Calculated properties

Formula, Space group, Functional, Remark, Ratio of bulk modulus to shear modulus, Speed of longitudinal sound waves [km s⁻¹], Shear-wave speed cs [km s⁻¹], Mean sound velocity vm [km s⁻¹], Debye temp. [K], Minimum lattice thermal conductivity [W/(m·K)]
Ca4Pt3Au, P4/mmm, r2SCAN, "metallic, and in good metals electrons carry most of the heat", 2.28, 3.55, 1.87, 2.09, 223, 0.52